Simulation summary

crystal, space group, functional, result
Ti₆O, P-31m, DFT-r2SCAN, % change in a per 1% change in cell volume 0.34; Δc/c_0 in percent at a ΔV/V_0 of 1% 0.31
Hg3CdSe4, Pmn21, r2SCAN+rVV10, % change in a per 1% change in cell volume 0.34; percent change in lattice parameter b per 1% change in volume 0.35; Δc/c_0 in percent at a ΔV/V_0 of 1% 0.31
Se₂S, C2, r2SCAN+rVV10, % change in a per 1% change in cell volume 0.48; percent change in lattice parameter b per 1% change in volume 0.59; Δc/c_0 in percent at a ΔV/V_0 of 1% -0.06
Mn₃Pd₅, Cmmm, DFT-r2SCAN, % change in a per 1% change in cell volume 0.24; percent change in lattice parameter b per 1% change in volume 0.37; Δc/c_0 in percent at a ΔV/V_0 of 1% 0.39
V₂WSe₄S₂, P3m1, r2SCAN+rVV10, % change in a per 1% change in cell volume 0.11; Δc/c_0 in percent at a ΔV/V_0 of 1% 0.77
Mg₂Rh, I4/mmm, DFT-r2SCAN, % change in a per 1% change in cell volume 0.07; Δc/c_0 in percent at a ΔV/V_0 of 1% 0.86
Cu3Mo2O9, Pnma, DFT-r2SCAN, % change in a per 1% change in cell volume 0.58; percent change in lattice parameter b per 1% change in volume 0.00; Δc/c_0 in percent at a ΔV/V_0 of 1% 0.42
Ca(SCN)2, C2/c, DFT-r2SCAN, % change in a per 1% change in cell volume 0.58; percent change in lattice parameter b per 1% change in volume 0.18; Δc/c_0 in percent at a ΔV/V_0 of 1% 0.24
Ca₃ZnGe₅O₁₄, P321, DFT-r2SCAN, % change in a per 1% change in cell volume 0.41; Δc/c_0 in percent at a ΔV/V_0 of 1% 0.17
magnesium diselenite, Pbcn, DFT-r2SCAN, % change in a per 1% change in cell volume 0.25; percent change in lattice parameter b per 1% change in volume 0.25; Δc/c_0 in percent at a ΔV/V_0 of 1% 0.50
cobalt orthovanadate, Cmc2₁, r2SCAN+U, % change in a per 1% change in cell volume 0.40; percent change in lattice parameter b per 1% change in volume 0.30; Δc/c_0 in percent at a ΔV/V_0 of 1% 0.30
CaRu2As2, I4/mmm, DFT-r2SCAN, % change in a per 1% change in cell volume 0.18; Δc/c_0 in percent at a ΔV/V_0 of 1% 0.63
caesium zinc phosphate, Pna2₁, DFT-r2SCAN, % change in a per 1% change in cell volume 0.41; percent change in lattice parameter b per 1% change in volume 0.37; Δc/c_0 in percent at a ΔV/V_0 of 1% 0.22
PbCl2-type barium bromochloride, Pnma, r2SCAN+rVV10, % change in a per 1% change in cell volume 0.38; percent change in lattice parameter b per 1% change in volume 0.30; Δc/c_0 in percent at a ΔV/V_0 of 1% 0.32
Ag₂MgInF₇ weberite, -, DFT-r2SCAN, % change in a per 1% change in cell volume 0.16; percent change in lattice parameter b per 1% change in volume 0.29; Δc/c_0 in percent at a ΔV/V_0 of 1% 0.55
SrAl₂H₂, P-3m1, DFT-r2SCAN, % change in a per 1% change in cell volume 0.21; Δc/c_0 in percent at a ΔV/V_0 of 1% 0.58
Rb2O2H2SeCl4, Cmc21, DFT-r2SCAN, % change in a per 1% change in cell volume 0.41; percent change in lattice parameter b per 1% change in volume 0.24; Δc/c_0 in percent at a ΔV/V_0 of 1% 0.35
monoclinic molybdenum ditelluride, -, r2SCAN+rVV10, % change in a per 1% change in cell volume 0.05; percent change in lattice parameter b per 1% change in volume 0.00; Δc/c_0 in percent at a ΔV/V_0 of 1% 0.93
Ta₂V₂C₃, C2/m, DFT-r2SCAN, % change in a per 1% change in cell volume 0.31; percent change in lattice parameter b per 1% change in volume 0.31; Δc/c_0 in percent at a ΔV/V_0 of 1% 0.39
BaIr₂B₂, I4/mmm, DFT-r2SCAN, % change in a per 1% change in cell volume 0.19; Δc/c_0 in percent at a ΔV/V_0 of 1% 0.62
monoclinic lanthanum vanadite, -, r2SCAN+U, % change in a per 1% change in cell volume 0.22; percent change in lattice parameter b per 1% change in volume 0.42; Δc/c_0 in percent at a ΔV/V_0 of 1% 0.30
V₃Te₂, I4/mmm, r2SCAN+rVV10, % change in a per 1% change in cell volume 0.20; Δc/c_0 in percent at a ΔV/V_0 of 1% 0.59
Cu₂MnSiS₄, Pmn2₁, DFT-r2SCAN, % change in a per 1% change in cell volume 0.33; percent change in lattice parameter b per 1% change in volume 0.39; Δc/c_0 in percent at a ΔV/V_0 of 1% 0.28
CaFeF₅, P2₁/c, r2SCAN+U, % change in a per 1% change in cell volume 0.64; percent change in lattice parameter b per 1% change in volume 0.12; Δc/c_0 in percent at a ΔV/V_0 of 1% 0.28
Rh₃P₂, P-4m2, DFT-r2SCAN, % change in a per 1% change in cell volume 0.44; Δc/c_0 in percent at a ΔV/V_0 of 1% 0.12
CdSnAsP, I2₁2₁2₁, r2SCAN+rVV10, % change in a per 1% change in cell volume 0.35; percent change in lattice parameter b per 1% change in volume 0.31; Δc/c_0 in percent at a ΔV/V_0 of 1% 0.34
Gd2Ti4O11, C2/c, DFT-r2SCAN, % change in a per 1% change in cell volume 0.60; percent change in lattice parameter b per 1% change in volume 0.15; Δc/c_0 in percent at a ΔV/V_0 of 1% 0.31
CoAs₂O₆, P-31m, r2SCAN+U, % change in a per 1% change in cell volume 0.20; Δc/c_0 in percent at a ΔV/V_0 of 1% 0.60
B19 TiAu, Pmma, DFT-r2SCAN, % change in a per 1% change in cell volume 0.30; percent change in lattice parameter b per 1% change in volume 0.47; Δc/c_0 in percent at a ΔV/V_0 of 1% 0.24